First-principles data

| Compound | Symmetry | System | Theory | Remark | Result | observed |
|---|---|---|---|---|---|---|
| SrMg₅Sb₄ | P3̄m1 | - | DFT-HSE06 | - | calculated direct gap Eg,dir 1.795 eV | - |
| CaLa₂Se₄ | I4̄2d | (001) surface plane, half a plane of La termination above 2 Se, from the bulk band edges | r²SCAN+rVV10 | - | surface ionization energy 4.8 eV | - |
| Ba₂MgPd₄Ga₃ | P4̄m2 | - | DFT-r2SCAN | - | Ba-5d N(EF) per eV per Ba atom 0.54; Pd-4d N(EF) per eV per Pd atom 0.22; Ga-4s N(EF) per eV per Ga atom 0.081; Ga-4p N(EF) per eV per Ga atom 0.68 | - |
| Cs₄MgP₂ | R3̄m | - | DFT-r2SCAN | - | cell volume per atom 46 Å^3/atom | - |
| 1T-CrTe2 | P-3m1 | - | r²SCAN+rVV10 | - | principal component of the electric field gradient at the chromium site -0.35 ×10²¹ V/m²; electric field gradient asymmetry η at the chromium nucleus 0.00; unsigned quadrupole coupling constant (QCC) of Cr 1.29 MHz; highest zero-field quadrupole resonance frequency of the Cr nuclei 0.643 MHz; principal component of the electric field gradient at the tellurium site -3.56 ×10²¹ V/m²; electric field gradient asymmetry η at the tellurium nucleus 0.00 | - |
| Sb2XeF14 | P-1 | - | r²SCAN+rVV10 | - | energy above the ground-state hull 12 meV/atom; cohesive energy (E_coh) 3.02 eV per atom; ρ_calc 4.35 g/cm³; formation energy with SOC -1.961 eV per atom | density 3.98 g/cm³ (single crystal, calculated from X-ray cell, X-ray diffraction) |
| PbCdZnO4 | Imma | - | DFT-r2SCAN | - | avg. Bader charge (Pb) 2.06 e; avg. Bader charge (Cd) 1.28 e; avg. Bader charge (Zn) 1.35 e; avg. Bader charge (O) -1.17 e | - |
| CsGeTaS₅ | P1̄ | free holes | r²SCAN+SOC | The undoped crystal's own electrons and holes change the coefficient by 10 μV/K or more up to 10¹⁸ per cm³ at 900 K, and the second set's often at heavier doping and lower temperature too. Those values hang on the gap, and on giving electrons and holes the same relaxation time. r2SCAN usually makes a gap too narrow. HSE06 gives these bands a gap of 1.70 eV | thermopower S with 1e+18 carriers/cm³ at 300 K 640 μV/K; thermopower S with 1e+19 carriers/cm³ at 300 K 442 μV/K; thermopower S with 1e+20 carriers/cm³ at 300 K 250 μV/K; thermopower S with 1e+21 carriers/cm³ at 300 K 97 μV/K | - |
| Cl_i at the AlAs/GaAs(001) heterointerface | - | 1.56×10¹⁴ per cm² | DFT-r2SCAN | - | segregation energy from bulk AlAs -0.02 eV; change in band lineup (AlAs minus GaAs) 0.08 eV | - |
| TlOsBr₆ | C2/c | - | DFT-HSE06 | - | calculated lowest direct bandgap 1.11 eV | - |
| Sr₂NbO₄ | I4/mmm | (001) surface plane | DFT-r2SCAN | - | γ_surf 0.9 J/m2 | - |
| Sr4Ti5Si4O22 | C2/m | - | DFT-r2SCAN | - | αh 8.34; mean polar LO phonon energy 77 meV | - |